[r²SCAN] Ba₅IrGeBi (Fmmm, No. 69): volume of the unit cell (64 atoms) = 2432 Å³
[PET-OMat-S (machine-learned potential)] Rh₅B₄ (P6₃/mmc, No. 194): volume of the unit cell (18 atoms) = 196.6 Å³
[PET-OMat-S (machine-learned potential)] Al₂B₃N₅ (C2, No. 5): volume of the unit cell (20 atoms) = 153.2 Å³, volume per atom = 7.659 Å³
[r²SCAN] MoPdBa₂Te₄ (P1̄, No. 2): volume of the unit cell (Z = 6) = 1662 Å³
[PBE] PtCoSi₄ (R3̄m, No. 166): volume of the unit cell (hexagonal axes, 36 atoms) = 523.1 Å³
[HSE06+D3] antiferroelectric orthorhombic lead hafnate: volume of the unit cell (40 atoms) = 550.0 Å³
[PBE+rVV10L] Hf₂WNbGe₈ (Pmmm, No. 47): volume of the unit cell (Z = 1) = 203.0 Å³
[r²SCAN] Sr₂RbAsI₂ (P3̄m1, No. 164): volume of the unit cell = 238.6 Å³, number of formula units Z = 1, volume per atom = 39.77 Å³
[r²SCAN] BaSi (barium monosilicide) (Cmcm, No. 63): volume of the unit cell (Z = 4) = 253.0 Å³, volume per atom = 31.62 Å³
[MS1] InBP₂ (Pmc2₁, No. 26): volume of the unit cell (Z = 2) = 142.2 Å³, volume per atom = 17.77 Å³
[MACE-MPA-0 (machine-learned potential)] In₃Ga₅N₆As₂ (P3m1, No. 156): volume of the unit cell = 261.6 Å³, number of formula units Z = 1, volume per atom = 16.35 Å³
[MACE-MPA-0 (machine-learned potential)] Co5GaBC (Imm2): volume of the unit cell = 153.7 Å³, number of atoms in the cell = 16